DFT results

In5P2As2Sb (space group R3m) by PET-OMAD-S (machine-learned potential) → unit cell volume (hexagonal axes) 847.2 Å³, number of formula units Z 3